At the r²SCANh level, LBO (LiB3O5) (Pna21) shows a unit-cell volume of 317.2 Å³ and a number of formula units Z of 4.
At the PET-MAD-S 1.6 (machine-learned potential) level, CuLiIBr (R3m) shows a conventional cell volume (hexagonal axes) of 316.2 Å³ and a number of formula units Z of 3.
According to r²SCAN+rVV10, BiMgNa (P4/nmm) has a volume of the conventional unit cell of 170.6 Å³, a number of formula units Z of 2 and a volume per atom of 28.44 Å³.
At the r²SCAN level, LuAl3O6 (R3) shows a unit-cell volume (hexagonal axes) of 285.3 Å³, a number of formula units Z of 3 and a volume per atom of 9.510 Å³.